DFT results

r2SCAN with HSE06 band edges gives a N-on-O substitution in rock-salt strontia (in the growth limit that most favours this defect) a formation energy with Fermi level at valence band top (charge -1) of 3.63 eV. r2SCAN with HSE06 band edges gives an Al-on-C substitution in boron carbide (B4C) (Cm, No. 8) (2a site (0.82, 0, 0.7), most favorable growth conditions for the defect) a formation energy with Fermi level at valence band top (charge +1) of 0.43 eV and a formation energy with Fermi level at valence band top (charge 0) of 2.59 eV. r2SCAN+rVV10 with HSE06 band edges gives a Cu interstitial in trigonal tellurium (in the growth limit that most favours this defect) a formation energy with Fermi level at valence band top (charge +1) of 0.55 eV and a formation energy with Fermi level at valence band top (charge 0) of 1.16 eV. r2SCAN with HSE06 band edges predicts that a Zn-on-Te antisite defect in zincospiroffite (Zn2Te3O8) (Wyck. 4e, frac. coords 0 0.87 0.25, defect's lowest-energy growth limit) (remark: further charges may be stable) has a formation energy with Fermi level at valence band top (charge -1) of 4.89 eV and a formation energy with Fermi level at valence band top (charge -2) of 6.39 eV. r2SCAN with HSE06 band edges predicts that a Mg-on-Li substitution in LiSr2(CN2)Br3 (Fd-3m, No. 227) (in the growth limit that most favours this defect) (remark: further charges may be stable) has a formation energy with Fermi level at valence band top (charge +1) of -2.20 eV and a formation energy with Fermi level at valence band top (charge -1) of 7.25 eV. r2SCAN+rVV10 with HSE06 band edges predicts that a Sn-site vacancy in Ag2BeSnSe4 (I-4, No. 82) (in the growth limit that most favours this defect) has a formation energy with Fermi level at valence band top (charge -4) of 7.78 eV. r2SCAN with HSE06 band edges predicts that a Cu interstitial in antifluorite disodium sulfide (Fm-3m, No. 225) (in the growth limit that most favours this defect) has a formation energy with Fermi level at valence band top (charge +3) of -0.01 eV, a formation energy with Fermi level at valence band top (charge +2) of -0.77 eV, a formation energy with Fermi level at valence band top (charge +1) of -0.23 eV, a formation energy with Fermi level at valence band top (charge 0) of 3.10 eV and a formation energy with Fermi level at valence band top (charge -1) of 6.14 eV. r2SCAN+rVV10 with HSE06 band edges predicts that N on Se's site in Hg2P2Se6 (C2/c) (site 8f at 0.13 0.2 0.61, in the growth that favours it most) (remark: further charges may be stable) has a formation energy with Fermi level at valence band top (charge 0) of 2.83 eV and a formation energy with Fermi level at valence band top (charge -1) of 3.25 eV.